DFT results

scandium aluminate (ScAlO3) (space group No. 148) by LDA → unit-cell volume (hexagonal axes, 30 atoms) 291.6 Å³, volume per atom 9.720 Å³
VClF2 (space group No. 9) by r2SCAN+U → volume of the unit cell 246.4 Å³, number of formula units Z 4
Ba3Lu4O9 (space group No. 146) by r2SCAN → volume of the conventional unit cell (hexagonal axes, 48 atoms) 775.2 Å³, volume per atom 16.15 Å³
MoSi2-type Zr2Cu by vdW-DF2 → volume of the conventional unit cell 122.4 Å³, number of formula units Z 2, volume per atom 20.41 Å³
Al3PAs2 (space group No. 8) by GFN1-xTB (tight binding) → volume of the unit cell 515.7 Å³, number of atoms in the cell 24
ZrWN (space group No. 74) by BEEF-vdW → unit cell volume (Z = 4) 165.1 Å³
ZnPbPAs (space group No. 156) by MACE-MPA-0 (machine-learned potential) → volume of the conventional unit cell 105.2 Å³, number of formula units Z 1
LiCu7In8Te16 (space group I-4) by HSEsol → unit cell volume 1900 Å³, number of formula units Z 2
SrCa2PbTe4 (space group No. 10) by AM05 → unit cell volume (8 atoms) 268.4 Å³
FeNiAl2 (space group Fm-3m) by r2SCAN → unit-cell volume (Z = 4) 189.4 Å³
InGaAlAs3 (space group No. 156) by PBE+D3(BJ) → conventional cell volume (6 atoms) 149.0 Å³
silicon carbide (SiC) (space group No. 156) by PET-OMat-S (machine-learned potential) → volume of the unit cell (Z = 3) 65.52 Å³, volume per atom 10.92 Å³
K2HgGeSe4 (space group I-42m) by r2SCAN+SOC → unit cell volume 447.5 Å³, number of formula units Z 2
Sc5Sn4 (space group No. 193) by r2SCAN → conventional cell volume 414.9 Å³, number of atoms in the cell 18
Nb2VN3 (space group No. 187) by PET-OMAD-S (machine-learned potential) → unit-cell volume 59.73 Å³, number of atoms in the cell 6
Sb2S (space group P-3m1) by r2SCAN+rVV10 → volume of the conventional unit cell 246.7 Å³, number of atoms in the cell 9
NiAgF2 (space group No. 166) by SevenNet-l3i5 (machine-learned potential) → volume of the conventional unit cell (hexagonal axes) 191.2 Å³, number of formula units Z 3, volume per atom 15.93 Å³
Y2Ag2Zn (space group No. 71) by r2SCAN+rVV10 → unit-cell volume 221.4 Å³, number of formula units Z 2, volume per atom 22.14 Å³
A15 Ta3Sb by vdW-DF-cx → unit-cell volume 146.0 Å³, number of atoms in the cell 8
KSrNiO3 (space group No. 64) by PBE+U → volume of the unit cell (48 atoms) 776.6 Å³
Sc2FeRu3C2P2 (space group No. 8) by r2SCAN → volume of the unit cell 264.8 Å³, number of formula units Z 2, volume per atom 13.24 Å³
ScSbO3 (space group No. 12) by SevenNet-0+D3(BJ) (machine-learned potential) → conventional cell volume (20 atoms) 271.2 Å³
YSi2TaO8 (space group No. 82) by PBE → unit cell volume 244.5 Å³, number of atoms in the cell 24, volume per atom 10.19 Å³
Ga2BP3 (space group No. 44) by optB88-vdW → unit cell volume (Z = 2) 208.8 Å³
NiSi2 (space group Fm-3m) by PBEsol → cell volume (12 atoms) 156.4 Å³
Zr2AgIn (space group No. 123) by PET-MAD-S 1.6 (machine-learned potential) → unit cell volume (Z = 1) 83.12 Å³, volume per atom 20.78 Å³
ordered ScGa0.5Al1.5P3 (space group No. 157) by r2SCAN-L → cell volume V 265.7 Å³, number of atoms in the cell 12
Ta2TiMo9 (space group No. 71) by SevenNet-l3i5 (machine-learned potential) → conventional cell volume 388.6 Å³, number of atoms in the cell 24
SrZnBi2 (space group No. 139) by r2SCAN+rVV10 → unit cell volume 468.2 Å³, number of atoms in the cell 16, volume per atom 29.26 Å³
ZnHfMoO6 (space group I41/amd) by r2SCAN → unit cell volume (Z = 8) 946.8 Å³, volume per atom 13.15 Å³
BaSr5Mg4 (space group P4/mmm) by r2SCAN → cell volume 419.3 Å³, number of atoms in the cell 10
V3Mn4Ga (space group No. 47) by r2SCAN (remark: doubtful) → cell volume V (Z = 1) 108.6 Å³